compound  symmetry  lab value  theory  result
Sn₇Co₂La₃  #65  -  r2SCAN meta-GGA  shear modulus 40.5 GPa; Young's modulus 103 GPa; Poisson ratio 0.27; density 7.64 g/cm³; hydrostatic bulk modulus 73.4 GPa; universal anisotropy index 0.10
Fe₁₀OF₁₉  #38  -  r2SCAN+U  shear modulus 33.1 GPa; Young's modulus 90.5 GPa; Poisson ratio 0.37; density 4.29 g/cm³; hydrostatic bulk modulus 112 GPa; universal anisotropy index 2.1
CoNdGe₂  #63  -  r2SCAN meta-GGA  shear modulus 52.7 GPa; Young's modulus 134 GPa; Poisson ratio 0.27; density 7.82 g/cm³; hydrostatic bulk modulus 98.4 GPa; universal anisotropy index 0.19
Y6Bi5Sb  C2/m  -  r2SCAN+rVV10  shear modulus 37.6 GPa; Young's modulus 93.5 GPa; Poisson ratio 0.25; density 7.62 g/cm³; hydrostatic bulk modulus 61.1 GPa; universal anisotropy index 1.1
Mg₅Sc₆Ge  #65  -  r2SCAN meta-GGA  shear modulus 31.8 GPa; Young's modulus 80.2 GPa; Poisson ratio 0.26; density 2.90 g/cm³; hydrostatic bulk modulus 56.1 GPa; universal anisotropy index 4.0
SmNaTe₂  #166  -  r2SCAN+rVV10  shear modulus 21.0 GPa; Young's modulus 52.1 GPa; Poisson ratio 0.24; density 5.54 g/cm³; hydrostatic bulk modulus 32.7 GPa; universal anisotropy index 0.55
Ta₃Mg₅N₈  #166  -  r2SCAN meta-GGA  shear modulus 157 GPa; Young's modulus 377 GPa; Poisson ratio 0.20; density 7.78 g/cm³; hydrostatic bulk modulus 212 GPa; universal anisotropy index 0.25
CsHSO4  P21/c  density 3.352 g/cm³ (289 K)  r2SCAN meta-GGA  shear modulus 7.1 GPa; Young's modulus 19.0 GPa; Poisson ratio 0.33; density 3.28 g/cm³; hydrostatic bulk modulus 17.6 GPa; universal anisotropy index 3.1
AlPd₄Y₂Si₃  #115  -  r2SCAN meta-GGA  shear modulus 50.5 GPa; Young's modulus 135 GPa; Poisson ratio 0.34; density 6.85 g/cm³; hydrostatic bulk modulus 137 GPa; universal anisotropy index 0.29
Co4ZnSi3  R3  -  r2SCAN meta-GGA  shear modulus 122 GPa; Young's modulus 307 GPa; Poisson ratio 0.26; density 7.29 g/cm³; hydrostatic bulk modulus 212 GPa; universal anisotropy index 0.02
RbC₂O₂  #12  -  r2SCAN meta-GGA  shear modulus 8.2 GPa; Young's modulus 22.0 GPa; Poisson ratio 0.33; density 2.87 g/cm³; hydrostatic bulk modulus 18.1 GPa; universal anisotropy index 3.2
Pt₅Pr  #191  -  r2SCAN meta-GGA  shear modulus 79 GPa; Young's modulus 208 GPa
BiSn₂Ba  #8  -  r2SCAN+rVV10  shear modulus 15.8 GPa; Young's modulus 41.1 GPa; Poisson ratio 0.30; density 7.47 g/cm³; hydrostatic bulk modulus 33.8 GPa; universal anisotropy index 0.45
TlRbBr₂  #123  -  r2SCAN+rVV10  shear modulus 12.5 GPa; Young's modulus 31.9 GPa; Poisson ratio 0.28; density 5.82 g/cm³; hydrostatic bulk modulus 23.7 GPa; universal anisotropy index 0.16
full-Heusler FeCo₂Si  -  -  r2SCAN meta-GGA  shear modulus 124 GPa; Young's modulus 315 GPa
SnAg₂BaGe  #107  -  r2SCAN meta-GGA  shear modulus 29.2 GPa; Young's modulus 75.2 GPa; Poisson ratio 0.29; density 7.24 g/cm³; hydrostatic bulk modulus 58.7 GPa; universal anisotropy index 0.22